Compound & Symmetry & System & Functional & Remark & Result \\
\hline
Ag2 La2 O2 S1 Te1 & P4mm & - & r²SCAN & without LO-TO splitting & top zone-centre optical mode 434 cm-1 \\
C$_{20}$H$_{12}$Cl$_{2}$N$_{2}$Pd & P-1 & - & r²SCAN+rVV10 & - & n(C 2p) per atom summed over filled states 2.8; band center ε_2p − E$_{VBM}$ of occupied C states -5.08 eV; n(Cl 3p) per atom summed over filled states 5.6; band center ε_3p − E$_{VBM}$ of occupied Cl states -1.74 eV \\
ScZr intermetallic & Pmmn & - & r²SCAN & - & Sc-site V$_{zz}$ 2.81 ×10²¹ V/m²; EFG asymmetry parameter η at the Sc site 0.91; magnitude of e²qQ/h at the Sc site 15.0 MHz; maximum scandium nuclear quadrupole resonance (NQR) frequency 2.92 MHz; Zr-site V$_{zz}$ 5.73 ×10²¹ V/m²; EFG asymmetry parameter η at the Zr site 0.54 \\
N1 O6 Ta3 & Cm & - & r²SCAN & - & energy above the ground-state hull 9 meV per atom; cohesive energy (E$_{coh}$) 7.38 eV per atom; density 7.89 g cm⁻³; E$_{form}$ (SOC) -2.803 eV per atom \\
barium lanthanum aluminum telluride (Ba$_{2}$LaAlTe$_{5}$) & Cmc2$_{1}$ & (100) face, outermost layer a half-occupied layer of Ba$_{2}$LaAlTe$_{5}$, subsurface Ba$_{2}$LaAlTe$_{5}$, from the bulk band edges & r²SCAN+rVV10 & - & valence band maximum below the vacuum level 4.70 eV \\
2H-WSe2 & P63/mmc & electrons & HSE06 + spin-orbit coupling & - & absolute Seebeck coefficient S(T = 300 K) at doping level N = 1e+18 cm⁻³ -553 uV/K; absolute Seebeck coefficient S(T = 300 K) at doping level N = 1e+19 cm⁻³ -356 uV/K; absolute Seebeck coefficient S(T = 300 K) at doping level N = 1e+20 cm⁻³ -171 uV/K; absolute Seebeck coefficient S(T = 300 K) at doping level N = 1e+21 cm⁻³ -58 uV/K \\
rubidium strontium vanadium chloride (RbSrVCl$_{6}$) & P312 & - & r²SCAN + spin-orbit coupling & - & spin-only saturation magnetization μ₀M_s 0.08 T \\
yttrium lanthanum aluminum silicide (YLaAl$_{2}$Si$_{2}$) & P-3m1 & on the lattice of CaLaAl2Si2 & GGA-PBEsol & doubtful & unscreened plasma energy in the basal plane 2.853 eV \\
Sc$_{4}$ZrAl$_{5}$ intermetallic & P4/mmm & - & r²SCAN & - & Zr-site V$_{zz}$ 1.78 ×10²¹ V/m²; EFG asymmetry parameter η at the Zr site 0.00; magnitude of e²qQ/h at the Zr site 7.57 MHz; maximum zirconium nuclear quadrupole resonance (NQR) frequency 2.27 MHz \\
Br1 Se2 & C2/m & - & r²SCAN+rVV10 & - & atomic volume 27.8 A^3/atom \\
ScHf & R-3m & - & r²SCAN & - & formation energy per atom 0.05 eV per atom \\
ruthenium boride (Ru$_{2}$B$_{3}$) & P6$_{3}$/mmc & neutral V$_{\mathrm{Ru}}$ center, Ru-rich & r²SCAN & - & energy of formation 3.90 eV \\
bismuth indium telluride (BiIn$_{2}$Te$_{4}$) & P4/nnc & at 300 K & r²SCAN+rVV10 & - & lattice thermal conductivity along the a axis within a single 100 nm grain 0.71 W m⁻¹ K⁻¹; lattice thermal conductivity along the b axis within a single 100 nm grain 0.71 W m⁻¹ K⁻¹; lattice thermal conductivity along the c axis within a single 100 nm grain 1.4 W m⁻¹ K⁻¹ \\
wurtsalt ZnZrN$_{2}$ & - & - & HSE06+BSE & - & E$_{b}$ (lowest direct exciton) 0.251 eV; index of refraction n at a wavelength of 589 nm accounting for electron-hole attraction 2.985 \\
Ca2TiO4 & Pnma & Ca on Ti's site & r²SCAN with HSE06 band edges & further charges may be stable & double acceptor level (-1/-2) above E$_{v}$ 2.84 eV; double acceptor level (-1/-2) below E$_{c}$ 2.99 eV \\
InAuNiSn intermetallic & P3m1 & - & r²SCAN+rVV10 & - & atomic volume 19.3 A^3/atom \\
wurtzite AlN & P63mc & Ga on Al's site next to interstitial N & HSE & - & binding energy for Fermi level at the valence band maximum (isolated defects minus complex) 0.29 eV; binding energy for Fermi level in the middle of the gap (isolated defects minus complex) -0.06 eV; binding energy for Fermi level at the conduction band minimum (isolated defects minus complex) 0.01 eV; binding energy for neutral defects (isolated defects minus complex) -0.08 eV \\
strontium scandium tantalum oxide (Sr$_{2}$ScTaO$_{6}$) & R-3 & - & r²SCAN & - & lowest zone-centre optic mode frequency (negative when imaginary) -28.88 cm-1; mean high-frequency relative permittivity 4.292; long-wavelength refractive index n$_{∞}$ averaged over polarisation directions 2.072; birefringence (n$_{e}$ − n$_{o}$) -0.019 \\
Ge3 Se1 Te2 & I4/mmm & - & GGA-PBEsol & - & lowest zone-centre optic mode frequency (negative when imaginary) -95.43 cm-1; onset of the high-absorption region (α ≥ 10/μm) 0.552 eV; R(589 nm) 76.58 %; refractive index at a wavelength of 589 nm 3.323; extinction coefficient at 589 nm 6.170; refractive index at a wavelength of 193 nm 1.669 \\
CuVF6 & R-3 & on the lattice of CrVF6 & r²SCAN & - & maximum site-projected spin moment 0.000 μ_B \\
Al$_{2}$O$_{3}$ covered by crystalline Ru$_{3}$Nb, with 7 interfacial O atoms per nm² & - & - & r²SCAN with HSE06 band edges & a learned potential made the glass; doubtful & φ$_{Bp}$ 3.254 eV \\
rhombohedral cesium germanium bromide & - & - & r²SCAN+rVV10 & - & energy above the ground-state hull 0.0 meV per atom; cohesive energy (E$_{coh}$) 3.10 eV per atom; density 4.24 g cm⁻³ \\
C2 In1 S1 Zr4 & P-6m2 & - & r²SCAN & - & n(C 2p) per atom summed over filled states 3.3; DOS-weighted average of E − E$_{F}$ over occupied C 2p states -3.33 eV; n(S 3p) per atom summed over filled states 4.6; DOS-weighted average of E − E$_{F}$ over occupied S 3p states -5.06 eV \\
P6$_{3}$/mmc WS$_{2}$(0001)/P-3m1 Mg$_{3}$Sb$_{2}$(01-11) interface, fit 3 & - & - & r²SCAN+rVV10 & - & ideal work of separation 0.176 J m-2; shortest interatomic distance across the interface 3.39 angstrom; interface dipole 0.198 eV \\
cesium iron molybdenum sulfide (Cs$_{2}$FeMoS$_{4}$) & Fddd & - & r²SCAN+rVV10 & - & m*$_{DOS}$ (electrons) 2.8 mₑ; effective density of states in the conduction band at 300 K 1.2e+20 per cm³; energy difference from the first conduction band to the next with the same spin 0.00 eV; energy separation to the opposite-spin conduction band minimum 0.52 eV; effective mass of holes 1.5 mₑ; hole density-of-states effective mass 1.8 mₑ \\
Ge1 Mg1 O6 Sc2 & R-3 & - & r²SCAN & doubtful & directional harmonic mean hole mass ⟨1/m$_{h}$*⟩⁻¹ 5.415 mₑ \\
Hf3 S1 Se3 Te2 & P3m1 & - & rev-vdW-DF2 & - & electronic DOS in a window of about ±0.2 eV centered on the Fermi energy 0.231 states/eV per atom \\
Pbcm CaNb$_{2}$O$_{4}$(100)/P4mm BaTiO$_{3}$(100) interface & - & - & r²SCAN+rVV10 & - & shortest interatomic distance across the interface 2.13 angstrom \\
magnesium titanium nitride (Mg$_{7}$Ti$_{9}$N$_{16}$) & R-3m & - & r²SCAN & - & bulk modulus K 229 GPa \\
lithium antimonate & Pnna & - & r²SCAN & - & one-dimensional rms displacement of Li atoms at 298 K 0.127 angstrom; one-dimensional rms displacement of Sb atoms at 298 K 0.058 angstrom; one-dimensional rms displacement of O atoms at 298 K 0.078 angstrom \\
Rb2CdNiF6 & Fm-3m & - & r²SCAN+U & - & avg. spin mag. moment per Ni (own + induced) 2 μ_B \\
W2S3Te & C2/m & sheet, 2 layers & HSE06+D3(BJ) & - & surface electron affinity 3.19 eV \\